{"compound": "Sc4Zr", "space_group": "I4/m, no. 87", "method": "DFT-r2SCAN", "theoretical band gap E_g [eV]": 0.00}
{"compound": "YGaAl2N4", "space_group": "Pmm2, no. 25", "system": "uniaxially strained by +3.6% along [010], zero transverse strain", "method": "DFT-HSE06", "theoretical band gap E_g [eV]": 3.17}